{"compound": "orthorhombic ordered RbLiTe0.5Se0.5", "space_group": "Imma", "system": "uniaxial strain ε = -1% along [001]", "method": "r²SCAN", "largest Te–ligand distance in the first coordination shell [Å]": 2.891, "mean strain normal to the load axis [%]": 0.257}
{"compound": "orthorhombic Sc7Ge2Te2", "space_group": "Imm2", "method": "r²SCAN", "largest Te–ligand distance in the first coordination shell [Å]": 3.057}